{"compound": "Ir3RhCr4", "space_group": "Pmma", "method": "r2SCAN", "cohesive energy per atom [eV atom⁻¹]": 5.30, "density of states at the Fermi level [per eV per atom]": 0.76, "unrenormalized Sommerfeld coefficient γ0 [mJ/(mol K²)]": 14.32, "ρ_calc [g/cc]": 13.54, "DFT+SOC formation energy [eV atom⁻¹]": -0.208}
{"compound": "Pt2Cu2Zn7", "space_group": "Imm2", "method": "r2SCAN", "formation energy relative to the convex hull [meV atom⁻¹]": 46, "cohesive energy per atom [eV atom⁻¹]": 2.98, "density of states at the Fermi level [per eV per atom]": 0.27, "unrenormalized Sommerfeld coefficient γ0 [mJ/(mol K²)]": 6.9, "ρ_calc [g/cc]": 10.46, "DFT+SOC formation energy [eV atom⁻¹]": -0.286}
{"compound": "AuAg4Sb", "space_group": "Pm", "method": "r2SCAN", "formation energy relative to the convex hull [meV atom⁻¹]": 89, "cohesive energy per atom [eV atom⁻¹]": 2.86, "density of states at the Fermi level [per eV per atom]": 0.26, "unrenormalized Sommerfeld coefficient γ0 [mJ/(mol K²)]": 3.72, "ρ_calc [g/cc]": 10.94, "DFT+SOC formation energy [eV atom⁻¹]": 0.052}
{"compound": "Fe2PbBa3O9", "space_group": "P-3m1", "method": "r2SCAN+U", "formation energy relative to the convex hull [meV atom⁻¹]": 48, "density of states at the Fermi level [per eV per atom]": 0.14, "unrenormalized Sommerfeld coefficient γ0 [mJ/(mol K²)]": 4.8, "ρ_calc [g/cc]": 7.21, "DFT+SOC formation energy [eV atom⁻¹]": -2.076}
{"compound": "Ag3NiSb3S8", "space_group": "R-3m", "method": "r2SCAN", "formation energy relative to the convex hull [meV atom⁻¹]": 80, "cohesive energy per atom [eV atom⁻¹]": 3.19, "density of states at the Fermi level [per eV per atom]": 0.25, "unrenormalized Sommerfeld coefficient γ0 [mJ/(mol K²)]": 8.8, "ρ_calc [g/cc]": 5.37, "DFT+SOC formation energy [eV atom⁻¹]": -0.210}
{"compound": "Ti3SbO2", "space_group": "P-3m1", "method": "PBEsol+DMFT", "electronic specific-heat coefficient γ [mJ/(mol K²)]": 18.516}
{"compound": "Fe2Pa2Ge2C", "space_group": "C2/m", "method": "r2SCAN", "formation energy relative to the convex hull [meV atom⁻¹]": 0.0, "cohesive energy per atom [eV atom⁻¹]": 5.74, "density of states at the Fermi level [per eV per atom]": 0.43, "unrenormalized Sommerfeld coefficient γ0 [mJ/(mol K²)]": 7.00, "ρ_calc [g/cc]": 10.61, "DFT+SOC formation energy [eV atom⁻¹]": -0.410}
{"compound": "ZnCo2Ti", "space_group": "P4/mmm", "method": "r2SCAN", "cohesive energy per atom [eV atom⁻¹]": 4.18, "density of states at the Fermi level [per eV per atom]": 0.27, "unrenormalized Sommerfeld coefficient γ0 [mJ/(mol K²)]": 2.56, "ρ_calc [g/cc]": 7.73}
{"compound": "CrMn3Te8", "space_group": "R-3m", "method": "r2SCAN+rVV10", "formation energy relative to the convex hull [meV atom⁻¹]": 9, "cohesive energy per atom [eV atom⁻¹]": 3.25, "density of states at the Fermi level [per eV per atom]": 0.34, "unrenormalized Sommerfeld coefficient γ0 [mJ/(mol K²)]": 9.6, "ρ_calc [g/cc]": 6.34, "DFT+SOC formation energy [eV atom⁻¹]": -0.403}
{"compound": "Pd6In2SnSb", "space_group": "P-6m2", "method": "PBEsol+DMFT", "electronic specific-heat coefficient γ [mJ/(mol K²)]": 11.59}
{"compound": "InAuSr2", "space_group": "P2_1/m", "method": "r2SCAN", "formation energy relative to the convex hull [meV atom⁻¹]": 68, "cohesive energy per atom [eV atom⁻¹]": 2.98, "density of states at the Fermi level [per eV per atom]": 0.67, "unrenormalized Sommerfeld coefficient γ0 [mJ/(mol K²)]": 6.28, "ρ_calc [g/cc]": 6.12, "DFT+SOC formation energy [eV atom⁻¹]": -0.630}
{"compound": "BiAlAu6Ba2", "space_group": "R-3m", "method": "r2SCAN", "formation energy relative to the convex hull [meV atom⁻¹]": 71, "cohesive energy per atom [eV atom⁻¹]": 3.65, "density of states at the Fermi level [per eV per atom]": 0.34, "unrenormalized Sommerfeld coefficient γ0 [mJ/(mol K²)]": 8.0, "ρ_calc [g/cc]": 10.87, "DFT+SOC formation energy [eV atom⁻¹]": -0.587}
{"compound": "Ru3HfBa4O12", "space_group": "R-3m", "method": "r2SCAN", "CV at 50 K [J/(mol K)]": 92, "CV at 100 K [J/(mol K)]": 200, "CV at 200 K [J/(mol K)]": 338, "CV at 298 K [J/(mol K)]": 406, "CV at 600 K [J/(mol K)]": 470, "CV at 1000 K [J/(mol K)]": 488}
{"compound": "CdMg4S5", "space_group": "R-3m", "method": "r2SCAN, quasi-harmonic to first order, at constant pressure, with the electrons' part, if any", "heat capacity at constant pressure at 300 K (r2SCAN) [J/(mol K)]": 235}
{"compound": "Ga3Pt4PdLa2", "space_group": "P-4m2", "method": "r2SCAN", "formation energy relative to the convex hull [meV atom⁻¹]": 37, "cohesive energy per atom [eV atom⁻¹]": 5.33, "density of states at the Fermi level [per eV per atom]": 0.39, "unrenormalized Sommerfeld coefficient γ0 [mJ/(mol K²)]": 9.3, "ρ_calc [g/cc]": 11.75, "DFT+SOC formation energy [eV atom⁻¹]": -0.992}
{"compound": "La3O2N", "space_group": "Pnma", "method": "r2SCAN", "formation energy relative to the convex hull [meV atom⁻¹]": 13, "cohesive energy per atom [eV atom⁻¹]": 6.31, "density of states at the Fermi level [per eV per atom]": 0.34, "unrenormalized Sommerfeld coefficient γ0 [mJ/(mol K²)]": 4.74, "ρ_calc [g/cc]": 7.30}
{"compound": "RhLa4Si", "space_group": "C2/c", "method": "r2SCAN", "formation energy relative to the convex hull [meV atom⁻¹]": 70, "cohesive energy per atom [eV atom⁻¹]": 4.86, "density of states at the Fermi level [per eV per atom]": 0.74, "unrenormalized Sommerfeld coefficient γ0 [mJ/(mol K²)]": 10.44, "ρ_calc [g/cc]": 6.55}
{"compound": "W6VTa5", "space_group": "Immm", "method": "r2SCAN", "formation energy relative to the convex hull [meV atom⁻¹]": 51, "cohesive energy per atom [eV atom⁻¹]": 7.76, "density of states at the Fermi level [per eV per atom]": 0.78, "unrenormalized Sommerfeld coefficient γ0 [mJ/(mol K²)]": 22.0, "ρ_calc [g/cc]": 17.34, "DFT+SOC formation energy [eV atom⁻¹]": -0.068}
{"compound": "PdNi3La2As4", "space_group": "P-4m2", "method": "r2SCAN", "cohesive energy per atom [eV atom⁻¹]": 4.69, "density of states at the Fermi level [per eV per atom]": 0.38, "unrenormalized Sommerfeld coefficient γ0 [mJ/(mol K²)]": 9.0, "ρ_calc [g/cc]": 8.08}
{"compound": "BaZnGa", "space_group": "Cmce", "method": "r2SCAN", "formation energy relative to the convex hull [meV atom⁻¹]": 44, "cohesive energy per atom [eV atom⁻¹]": 2.49, "density of states at the Fermi level [per eV per atom]": 0.74, "unrenormalized Sommerfeld coefficient γ0 [mJ/(mol K²)]": 5.25, "ρ_calc [g/cc]": 5.26}
{"compound": "AgHg2AlS4", "space_group": "I-42m", "method": "r2SCAN", "S_vib at 50 K [J/(mol K)]": 72.0, "S_vib at 100 K [J/(mol K)]": 136.8, "S_vib at 200 K [J/(mol K)]": 235.2, "S_vib at 298 K [J/(mol K)]": 304.8, "S_vib at 600 K [J/(mol K)]": 437.6, "S_vib at 1000 K [J/(mol K)]": 537.6}
{"compound": "Pt6BBi2", "space_group": "C2/m", "method": "r2SCAN", "formation energy relative to the convex hull [meV atom⁻¹]": 130, "cohesive energy per atom [eV atom⁻¹]": 5.08, "density of states at the Fermi level [per eV per atom]": 0.42, "unrenormalized Sommerfeld coefficient γ0 [mJ/(mol K²)]": 8.82, "ρ_calc [g/cc]": 17.31, "DFT+SOC formation energy [eV atom⁻¹]": 0.004}
{"compound": "Ga2AgPd8", "space_group": "C2/m", "method": "r2SCAN", "formation energy relative to the convex hull [meV atom⁻¹]": 19, "cohesive energy per atom [eV atom⁻¹]": 4.13, "density of states at the Fermi level [per eV per atom]": 0.47, "unrenormalized Sommerfeld coefficient γ0 [mJ/(mol K²)]": 12.1, "ρ_calc [g/cc]": 11.07}
{"compound": "Mn2MgBiO6", "space_group": "R3", "method": "r2SCAN+U", "formation energy relative to the convex hull [meV atom⁻¹]": 109, "density of states at the Fermi level [per eV per atom]": 0.20, "unrenormalized Sommerfeld coefficient γ0 [mJ/(mol K²)]": 4.8, "ρ_calc [g/cc]": 6.69, "DFT+SOC formation energy [eV atom⁻¹]": -1.905}
{"compound": "Al3RhTa2", "space_group": "P6_3/mmc", "method": "PBEsol+DMFT", "electronic specific-heat coefficient γ [mJ/(mol K²)]": 10.290}
{"compound": "Rh4IrPt7", "space_group": "P-3m1", "method": "r2SCAN", "formation energy relative to the convex hull [meV atom⁻¹]": 46, "cohesive energy per atom [eV atom⁻¹]": 5.71, "density of states at the Fermi level [per eV per atom]": 1.65, "unrenormalized Sommerfeld coefficient γ0 [mJ/(mol K²)]": 46.6, "ρ_calc [g/cc]": 18.56, "DFT+SOC formation energy [eV atom⁻¹]": 0.012}
{"compound": "Co4TbB4", "space_group": "P4_2/nmc", "method": "r2SCAN", "formation energy relative to the convex hull [meV atom⁻¹]": 16, "density of states at the Fermi level [per eV per atom]": 0.38, "unrenormalized Sommerfeld coefficient γ0 [mJ/(mol K²)]": 8.10, "ρ_calc [g/cc]": 8.40, "non-4f contribution to the total magnetic moment [μB per formula unit]": 0.00}
{"compound": "SrAl8", "space_group": "I4/mmm", "method": "r2SCAN", "formation energy relative to the convex hull [meV atom⁻¹]": 202, "cohesive energy per atom [eV atom⁻¹]": 3.34, "density of states at the Fermi level [per eV per atom]": 0.37, "unrenormalized Sommerfeld coefficient γ0 [mJ/(mol K²)]": 7.92, "ρ_calc [g/cc]": 2.92}
{"compound": "Al5Ba5Ge", "space_group": "P-6m2", "method": "r2SCAN", "formation energy relative to the convex hull [meV atom⁻¹]": 7, "cohesive energy per atom [eV atom⁻¹]": 3.30, "density of states at the Fermi level [per eV per atom]": 0.31, "unrenormalized Sommerfeld coefficient γ0 [mJ/(mol K²)]": 8.0, "ρ_calc [g/cc]": 4.29}
{"compound": "Ca2TiPt3Si4", "space_group": "P-4m2", "method": "r2SCAN", "formation energy relative to the convex hull [meV atom⁻¹]": 49, "cohesive energy per atom [eV atom⁻¹]": 5.40, "density of states at the Fermi level [per eV per atom]": 0.39, "unrenormalized Sommerfeld coefficient γ0 [mJ/(mol K²)]": 9.2, "ρ_calc [g/cc]": 7.72, "DFT+SOC formation energy [eV atom⁻¹]": -0.936}
{"compound": "Sn7Cu2Sr3", "space_group": "Cmmm", "method": "r2SCAN", "formation energy relative to the convex hull [meV atom⁻¹]": 46, "cohesive energy per atom [eV atom⁻¹]": 3.42, "density of states at the Fermi level [per eV per atom]": 0.36, "unrenormalized Sommerfeld coefficient γ0 [mJ/(mol K²)]": 10.2, "ρ_calc [g/cc]": 6.36, "DFT+SOC formation energy [eV atom⁻¹]": -0.416}
{"compound": "Al2CrV3", "space_group": "Cmmm", "method": "r2SCAN", "formation energy relative to the convex hull [meV atom⁻¹]": 84, "cohesive energy per atom [eV atom⁻¹]": 4.29, "density of states at the Fermi level [per eV per atom]": 0.55, "unrenormalized Sommerfeld coefficient γ0 [mJ/(mol K²)]": 7.86, "ρ_calc [g/cc]": 5.02}